TiSrF6 (R3, no. 146)
functional: PBE0
unit cell volume (hexagonal axes): 398.6 Å³
number of formula units Z: 3

SnRb2BrClI4 (I4mm, no. 107)
functional: PET-MAD-S 1.6 (machine-learned potential)
unit cell volume: 713.2 Å³
number of formula units Z: 2
volume per atom: 39.62 Å³